Calculated properties

## MgZr2In5 [Pbam]
r2SCAN meta-GGA results
quadrupole coupling size (Zr): 2.08 MHz
highest NQR line (Zr): 0.551 MHz

## TiMo2Pt2Al3 [P4mm]
HISS+SOC results
calculated band gap: 0.00 eV

## K2(OH)Br [P21/m, monoclinic], barium replacing potassium (Ba_{K}), 2e site (0.21, 0.25, 0.97)
r²SCAN with HSE06 band edges results
remark: further charges may be stable
transition level above valence band (+1/0): 4.99 eV
transition level below conduction band (+1/0): 0.18 eV

## Pd6CuIn3 [P21/m, monoclinic]
r2SCAN meta-GGA results
electrons per atom (filled shells, Pd 4d): 9.4
band centre from the Fermi level (filled shells, Pd 4d): -2.93 eV
electrons per atom (filled shells, Cu 3d): 9.8
band centre from the Fermi level (filled shells, Cu 3d): -2.23 eV
electrons per atom (filled shells, In 5s): 1.0
band centre from the Fermi level (filled shells, In 5s): -6.54 eV

## MgZnSe2 [P3m1, trigonal], free holes
HSE06 with spin–orbit coupling results
Seebeck coefficient at 300 K (doping 1e+18 per cm³): 503 μV/K
Seebeck coefficient at 300 K (doping 1e+19 per cm³): 312 μV/K
Seebeck coefficient at 300 K (doping 1e+20 per cm³): 156 μV/K
Seebeck coefficient at 300 K (doping 1e+21 per cm³): 45 μV/K

## BaGe(BO3)2 [R-3, rhombohedral], evaluated at temperature T = 600 K
r2SCAN meta-GGA results
frequency below which heat is carried in 100 nm grains (50%): 79 cm-1
frequency below which heat is carried in 100 nm grains (90%): 315 cm-1

## GeSn2S3Se3 [R3], on the lattice of HfSn2S3Se3
HSE06 hybrid DFT results
calculated smallest direct gap: 1.641 eV

## B2 TiTc
r2SCAN meta-GGA results
permittivity at 633 nm (ε1): 7.6
permittivity at 633 nm (ε2): 17

## Sr2Cu3SnGe4 [P-4m2, tetragonal]
r2SCAN meta-GGA results
wavelength (dip in reflectance): 540 nm
reflectance (dip in reflectance): 49 %

## Zr4Co2In5 [P2/m, monoclinic], (100) surface plane, terminated by a half layer of In over In and Zr
r2SCAN meta-GGA results
tensile surface stress averaged over directions: 1.7 N/m

## Au(110)/RbI(110), lattice match 4
r²SCAN+rVV10 results
remark: this method failed a lab check: work of separation
work of separation: 0.631 J/m²

## K4Sn3Se8 [Ccce, orthorhombic]
r²SCAN+rVV10 shifted to the HSE06 gap results
calculated onset above band gap: 0.12 eV
onset of direct absorption at 10 per μm: 3.00 eV
direct absorption at 589 nm: 0.00 per μm
efficiency of an ideal solar cell 0.5 μm thick by direct absorption: 11.4 %

## Mg3Ru2ZnSn3 [P-62m, hexagonal]
r2SCAN meta-GGA results
field gradient Vzz (Mg): 1.84 ×10²¹ V/m²
field gradient's asymmetry (Mg): 0.02
quadrupole coupling size (Mg): 8.88 MHz
highest NQR line (Mg): 2.66 MHz
field gradient Vzz (Ru): 7.39 ×10²¹ V/m²
field gradient's asymmetry (Ru): 0.00

## Rb2S2 [P-62m, hexagonal], evaluated at temperature T = 300 K
r²SCAN+rVV10 results
lattice thermal conductivity within one 100 nm grain (a): 0.95 W/(m K)
lattice thermal conductivity within one 100 nm grain (b): 0.95 W/(m K)
lattice thermal conductivity within one 100 nm grain (c): 0.81 W/(m K)

## V6RhGa [Pm-3, cubic], spin-orbit: if heavy
r²SCAN with the coupling to phonons results
Sommerfeld coefficient γ in r2SCAN, with any correction for spin-orbit coupling: 30.01 mJ/(mol K²)

## K4NiF6 [R-3c, rhombohedral]
r²SCAN+U results
magnetic moment: 0.18 μB per atom

## KLuBeS3 [Cmcm, orthorhombic]
HSE06 hybrid DFT results
calculated least direct gap: 3.68 eV
calculated band gap with spin-orbit coupling: 3.57 eV

## VRuRh [P3m1, trigonal]
r2SCAN meta-GGA results
formation energy: -0.31 eV per atom

## L12 Ni3Ge [Pm-3m]
DFT (PBEsol) results
density of states within about 0.4 eV of the Fermi level: 0.675 states/eV per atom

## Ge, interstitial tungsten atom (W_{i})
r²SCAN with HSE06 band edges results
unpaired electrons (charge +1): 1
unpaired electrons (charge 0): 0.00

## Be4PoTe3 [Pmn21, orthorhombic]
r²SCAN+rVV10 results
bulk modulus: 59 GPa

## TlMnAlF6 [Imma]
r²SCAN+U results
mean field temperature: 20 K
Curie Weiss temperature: -20 K
magnon bandwidth: 2.1 meV
fastest magnon speed: 1.1 km/s

## GdV0.75Ti0.25O3 [Pnma], random alloy
r²SCAN+U results
formation energy: -3.32 eV per atom

## CrB-type NbB, (010) in-plane biaxial strain of +3%
PET-OMat-S (machine-learned potential) results
remark: without LO-TO splitting
highest zone-center phonon: 543 cm⁻¹